Ta2Si (I4/mcm), +1.6% uniaxial strain along [100]
functional: HSE06 hybrid DFT
computed E_gap: 0.00 eV
observed: unstrained Ta2Si (I4/mcm): band gap 0 eV (metallic, no gap)

Cu2GeCl6 (R-3, rhombohedral)
functional: TM
computed E_gap: 0.77 eV

CrLa4OS6 (Cm, monoclinic)
functional: r2SCAN meta-GGA
computed E_gap: 0.43 eV

AlGaInP2As (Cm, monoclinic)
functional: HSE06 hybrid DFT
computed E_gap: 1.75 eV

Cu3PtBa4 (Pmm2, orthorhombic)
functional: r2SCAN meta-GGA
computed E_gap: 0.00 eV

Sb4Te3 (R-3m, rhombohedral)
functional: r2SCAN+D4
remark: without spin-orbit coupling
computed E_gap: 0.00 eV

RhTl2Rb2O6 (C2/m, monoclinic)
functional: HSE06 hybrid DFT
computed E_gap: 0.48 eV

C18H10Cl2N2O4 (P21/c, monoclinic), at 3 GPa
functional: DFT-LDA
computed E_gap: 0.00 eV